compound  space group  method  result
Au2Ga2SbBi3  Pm  MACE-MPA-0 (machine-learned potential)  unit cell volume 212.3 Å³; number of atoms in the cell 8
ZrBr2  R-3  PET-MAD-S 1.6 (machine-learned potential)  unit cell volume (hexagonal axes) 1527 Å³; number of atoms in the cell 54
MgZnO2  R3m  DFT-PBEsol  unit cell volume (hexagonal axes) 142.3 Å³; number of formula units Z 3
Ca12Cu6Al  Im-3  DFT (r2SCAN)  unit cell volume 1075 Å³; number of atoms in the cell 38
WRu2Zn  P4/mmm  vdW-DF3-opt1  unit cell volume (Z = 1) 56.08 Å³; volume per atom 14.02 Å³
B2NSb  P-6m2  DFT (LDA)  unit cell volume (Z = 1) 57.18 Å³
NH4TlGe2Cl6  P2_1  r2SCAN+rVV10  unit cell volume 574.6 Å³; number of formula units Z 2
La4Ni3Ir  Pm  DFT (r2SCAN)  unit cell volume 185.4 Å³; number of formula units Z 1; volume per atom 23.18 Å³